Simulation summary

crystal & space group & system & theory & result \\
\hline
Zr4CrBi2 & I4/mcm & - & r2SCAN & mean sphere-integrated spin moment per Cr atom 1.87 Bohr magnetons \\
tetragonal SmAu2Si2 & I4/mmm, tetragonal & - & r2SCAN & ħω_max 57 meV \\
Ho$_{3}$Pd$_{4}$Ge$_{4}$ & Immm, no. 71 & - & r2SCAN & Re ε$_{r}$ at 633 nm wavelength 7.3; imaginary relative permittivity (2nk) at 633 nm 16 \\
WSeS & P$\bar{3}$m1, no. 164 & (0001) surface, terminated by Se over W, Se and S, from the bulk band edges & r²SCAN+rVV10 & VBM depth below vacuum 5.14 eV \\
Rb$_{2}$MgV$_{3}$F$_{12}$ & C2/m, no. 12 & - & r²SCAN+U & heat of formation -3.29 eV/atom \\
Mn4SiSb2 & I4/mcm & - & r2SCAN & V$_{zz}$(Mn) -1.86 ×10²¹ V/m²; Mn-site field-gradient asymmetry parameter 0.26; size of the Mn NMR quadrupolar coupling C$_{Q}$ 14.8 MHz; highest-frequency Mn NQR line 4.39 MHz; V$_{zz}$(Si) 3.45 ×10²¹ V/m²; Si-site field-gradient asymmetry parameter 0.00 \\
Ti$_{4}$TaNb$_{2}$ & P$\bar{1}$, no. 2 & - & r2SCAN & occupation n_3d per Ti atom 2.9; occupied Ti 3d band centre relative to E$_{F}$ -1.19 eV; occupation n_5d per Ta atom 4.1; occupied Ta 5d band centre relative to E$_{F}$ -1.70 eV; occupation n_4d per Nb atom 4.5; occupied Nb 4d band centre relative to E$_{F}$ -1.63 eV \\
Be$_{4}$CdTe$_{5}$ & I$\bar{4}$m2, no. 119 & (100) surface, 8.1 Å film & PBEsol & surface electron affinity (EA) 3.62 eV \\
Rh$_{2}$O$_{3}$ & Ia$\bar{3}$, no. 206 & - & HSE06 & net magnetic moment μ 0.00 μB per atom \\
Dy2Mo3O10(SeO3)2·H2O & P21/m & - & r2SCAN & heat of formation -2.10 eV/atom \\
C$_{4}$H$_{6}$O$_{6}$Zn & P2$_{1}$/c, no. 14 & - & r²SCAN and r²SCAN+rVV10 & largest ω$_{LO}$ among the polar modes 3219 cm⁻¹ \\
BaAu$_{2}$F$_{12}$ & P1, no. 1 & - & r²SCAN+rVV10 & effective hole mass along a direction 19 degrees from the crystallographic b axis 5.4 m0; hole mass m$_{h}$ at 5 degrees from [111] 7.6 m0; hole effective mass m$_{h}$* at 19° from [100] 29 m0 \\
TiVPt2 & I4/mmm & - & r2SCAN & net magnetic moment μ 0.00 μB per atom \\
3R-MoS$_{2}$ & - & +2% uniaxial strain along [1-100] & r²SCAN+D3(BJ) & strain energy per atom 4.598 meV atom⁻¹; σ$_{uniaxial}$ (tensile > 0) 4.092 GPa \\
La$_{4}$NiSi$_{3}$ & Pmm2, no. 25 & - & r2SCAN & V$_{zz}$(Ni) -4.95 ×10²¹ V/m²; Ni-site field-gradient asymmetry parameter 0.48; size of the Ni NMR quadrupolar coupling C$_{Q}$ 19.4 MHz; highest-frequency Ni NQR line 10.1 MHz \\
TaCu5Al4 & P4/mmm & on the lattice of TaRu5Al4 & HSE06 & wavenumber of the lowest-lying optical phonon at the Brillouin zone centre (negative if imaginary) 68.87 cm⁻¹ \\